[r2SCAN] MgB2H8 in F222: average volume of magnesium atoms by Bader partitioning = 5.5 Å^3, average volume of boron atoms by Bader partitioning = 3.8 Å^3, average volume of hydrogen atoms by Bader partitioning = 10.8 Å^3
[HSE06] AgSeO2F in P21/m, lattice parameters set to NaSeO2F values: calculated bandgap = 3.97 eV
[r2SCAN] Ru7Sr2O18 in P-1: first-neighbor distance r(Ru–O) = 1.82 angstrom, first-neighbor distance r(Sr–O) = 2.60 angstrom
[r2SCAN] Pt5Ag2Zn in I4/mmm: calculated bandgap = 0.00 eV
[r2SCAN] Ru5Hf2B4 in Pbam: Vzz(Hf) = 15.2 ×10²¹ V/m², EFG asymmetry parameter η at the Hf site = 0.21, Hf quadrupolar coupling magnitude = 1238 MHz, highest ν_NQR(Hf) = 264 MHz
[r2SCAN] TaGeSb in P4/nmm: calculated band-gap energy (incl. SOC) = 0.00 eV
[r2SCAN] InHf2C in R3m: optical reflectivity R at 450 nm = 43 %, optical reflectivity R at 550 nm = 43 %, optical reflectivity R at 633 nm = 47 %, optical reflectivity R at 650 nm = 47 %
[r2SCAN+rVV10] Y8Ge3Te4Se in R-3m: optical reflectivity R at 450 nm = 32 %, optical reflectivity R at 550 nm = 33 %, optical reflectivity R at 633 nm = 37 %, optical reflectivity R at 650 nm = 37 %
[r2SCAN] SnZn5Ca6 in Immm: 3d orbital population per Zn atom (occupied states) = 10, barycentre of the filled part of the Zn 3d band referenced to the Fermi energy = -7.21 eV, 5s orbital population per Sn atom (occupied states) = 1.8, barycentre of the filled part of the Sn 5s band referenced to the Fermi energy = -7.15 eV, 5p orbital population per Sn atom (occupied states) = 4.3, barycentre of the filled part of the Sn 5p band referenced to the Fermi energy = -1.70 eV
[r2SCAN] Pd5RhCa6 in Cmmm: bare intraband plasma frequency ħω_p = 3.62 eV, minimum unscreened ħω_p over polarizations = 3.44 eV, lowest plasmon energy = 9.84 eV, plasmonic quality factor −ε1/ε2 at 633 nm = 1.3, total solar absorptance of an opaque surface = 31 %, visible light transmittance of a 10 nm film = 46 %
[PBEsol+DMFT] Zr4CoPd in P4/mmm: largest persistent d-electron local moment in the paramagnet = 0.549 Bohr magnetons, largest instantaneous d-electron local moment = 1.515 Bohr magnetons, quasiparticle mass renormalisation = 1.342
[r2SCAN + SOC] perovskite PbCaO3, electron transport: Seebeck coefficient (1e+18 cm⁻³ doping, 600 K) = -491 μV K⁻¹, Seebeck coefficient (1e+19 cm⁻³ doping, 600 K) = -296 μV K⁻¹, Seebeck coefficient (1e+20 cm⁻³ doping, 600 K) = -124 μV K⁻¹
[r2SCAN] Ti2NbRu3 in P4/mmm: imaginary part of the interband dielectric function at 3 eV = 30, imaginary part of the interband dielectric function at 5 eV = 16
[LDA (VWN)] NiIr2 in Immm: DOS within ~0.2 eV of EF = 1.119 states/eV per atom, mean Fermi velocity ⟨vF⟩ = 3.680 10⁵ m/s
[HSE06] CuWO4 in P-1, (110) surface, ending in O over WO, from the bulk band edges: VBM depth below vacuum = 8.89 eV
[r2SCAN] Al5Zn6Ag in C2/m: ΔHf = 0.03 eV/atom
[HSE06] BiCa2Ba2SbSe in I4mm: calculated minimum direct energy gap = 1.01 eV, calculated band-gap energy (incl. SOC) = 0.56 eV, calculated min. direct gap (incl. SOC) = 0.56 eV
[r2SCAN] Ga3Zn3Ta in R-3m: Zn quadrupolar coupling magnitude = 24.9 MHz, highest ν_NQR(Zn) = 7.12 MHz, Vzz(Ga) = -10.6 ×10²¹ V/m², EFG asymmetry parameter η at the Ga site = 0.33, Ga quadrupolar coupling magnitude = 44.0 MHz, highest ν_NQR(Ga) = 22.4 MHz
[r2SCAN+rVV10] tungsten carbide (10-10) [P-6m2] deposited on aluminum antimonide (110) [F-43m]: shortest nearest-neighbor distance across the interface = 1.95 angstrom, interface dipole (ID) = 1.39 eV
[r2SCAN+rVV10] NbOI2 in C2, at 600 kelvin: lattice thermal conductivity (kL) = 4.8 W/m-K, lattice thermal conductivity without isotope scattering = 4.8 W/m-K, lattice thermal conductivity κL for 100 nm grains = 4.0 W/m-K, phonon thermal diffusivity Dph = 3.3 mm²/s, volumetric heat capacity at constant volume = 1.48 MJ/(m³ K), anharmonic phonon linewidth as a percentage of phonon frequency (weighted by heat capacity) = 3.6
[r2SCAN+rVV10 with HSE06 band edges] beryllium selenide (110) [F-43m]/manganese dioxide (100) [P42/mnm] heterostructure: barrier height for holes going from the film to the substrate = 0.99 eV, barrier height for electrons going from the substrate to the film = 2.55 eV
[HSE06] Pt6MnTa in P4/mmm: calculated bandgap = 0.00 eV
[r2SCAN+rVV10 and r2SCAN] In2AsP in I-42d: electron Fröhlich parameter αe = 0.077, stabilisation energy of the electron polaron = 2.8 meV, conduction-band polaron mass = 0.044 m0, dimensionless Fröhlich hole–phonon coupling constant = 0.246, binding energy of the hole polaron = 8.8 meV, polaron-renormalized hole effective mass = 0.45 m0
[r2SCAN shifted to the HSE06 gap + SOC] Sc2NiPtSb2 in Pm: calculated absorption onset relative to the band gap = 1.01 eV, E_onset (direct absorption, α = 10/μm) = 1.54 eV, optical absorption coefficient for vertical transitions at a wavelength of 589 nm = 30 per μm, ideal solar cell efficiency η (thickness L = 0.5 μm, direct absorption) = 0.9 %
[r2SCAN and r2SCAN+rVV10] Bi4Sc2Sr3 in C2/m: high-frequency dielectric constant ε∞ = 12.4, ionic dielectric constant = 7.32, refractive index = 3.52, birefringence Δn = 0.497, below-bandgap Fresnel reflectance = 0.311, electronic dipole polarizability = 59.7 Å³ per formula unit
[r2SCAN+rVV10] Cs3Zr7BCl20 in R-3c, (10-11) surface, ending in Cl (out of ZrCl3) over 2 Cl (out of ZrCl4), ZrCl (out of ZrCl3), Cl, Zr, Cl, 2 Cl and Zr, from the bulk band edges: surface electron affinity χ = 3.68 eV
[r2SCAN + SOC] InLaO3 in Imma, electron transport: Seebeck coefficient (1e+18 cm⁻³ doping, 600 K) = -484 μV K⁻¹, Seebeck coefficient (1e+19 cm⁻³ doping, 600 K) = -289 μV K⁻¹, Seebeck coefficient (1e+20 cm⁻³ doping, 600 K) = -118 μV K⁻¹
[r2SCAN] Ni3CuS8 in R-3: free-carrier plasma frequency = 2.41 eV, Fermi-surface rms average of vF = 4.38 ×10⁵ m/s, product of electrical resistivity ρ and carrier mean free path λ = 37.6 ×10⁻¹⁶ Ω m², minimum unscreened plasma frequency = 2.38 eV, maximum Drude plasma frequency = 2.42 eV, product of resistivity and electron mean free path along the most favourable axis = 36.9 ×10⁻¹⁶ Ω m²
[r2SCAN] Sc2Hf3N4 in P-3m1: imaginary part of the interband dielectric function at 0.5 eV = 30, imaginary part of the interband dielectric function at 0.75 eV = 59, imaginary part of the interband dielectric function at 1 eV = 35, imaginary part of the interband dielectric function at 1.25 eV = 19, imaginary part of the interband dielectric function at 1.5 eV = 13, imaginary part of the interband dielectric function at 2 eV = 7.8
[AM05] ScNdO3 in Pnma: incompressibility = 168 GPa
[r2SCAN with HSE06 band edges] HgP2 in P43212, Ge on P's site, site 8b at 0.19 0.71 0.43: E_ZPL (electron capture, initial charge 0) = 1.37 eV, relaxation energy for electron capture in charge state 0 = 0.16 eV, average vibrational quantum for electron capture by a centre of charge 0 = 20 meV, Huang–Rhys factor (lower bound) for electron capture in the 0 charge state = 7.9, classical CC-diagram barrier to nonradiative electron trapping by a defect of charge 0 = 2.35 eV, Eem (radiative e⁻ capture, initial charge 0) = 1.21 eV
[r2SCAN+rVV10] Mg2Sn2As3P in C2, (100) surface, ending in half a plane of As over MgSn: shift of the outer As atoms toward the vacuum, relative to the slab midplane = 0.09 angstrom